DFT results

rSCAN predicts that tetragonal InRhIrTi (I-4m2) has a DOS within ~0.2 eV of E_F of 0.290 states/eV per atom and a mean Fermi velocity ⟨v_F⟩ of 6.454 10⁵ m/s.
GGA-PBEsol gives orthorhombic AlCuPtAg (Pmmm) a DOS within ~0.2 eV of E_F of 0.371 states/eV per atom, a mean Fermi velocity ⟨v_F⟩ of 6.971 10⁵ m/s, a modulus of rigidity (Hill average) of 50.02 GPa, a Hill Young's modulus E_H of 136.7 GPa, a Poisson's ratio from the Hill-averaged bulk and shear moduli of 0.367 and a speed of sound (longitudinal, polycrystalline) of 4.540 km s⁻¹.